{"compound": "K2Sb2STe2Se", "space_group": "P1", "method": "DFT-PBEsol", "unit cell volume [Å³]": 272.7, "number of atoms in the cell": 8}
{"compound": "Co₂CuInTe₄", "space_group": "I4̄2m, No. 121", "method": "DFT (r2SCAN)", "unit cell volume (16 atoms) [Å³]": 450.2, "volume per atom [Å³]": 28.14}
{"compound": "TiIr2", "space_group": "Pnma", "method": "HSEsol", "unit cell volume [Å³]": 169.0, "number of atoms in the cell": 12}
{"compound": "InLiSe₂", "space_group": "R3̄m, No. 166", "method": "CAM-B3LYP", "unit cell volume (hexagonal axes) [Å³]": 259.2, "number of formula units Z": 3}